Simulation summary

Task: estimate the PBEsol, with the gap widened to HSE06's result for ZnAlPS (R3m).
Answer: high-frequency dielectric constant with the band gap corrected to the HSE06 value 6.2 and total (electronic + ionic) dielectric constant with the gap shifted to that of HSE06 9.1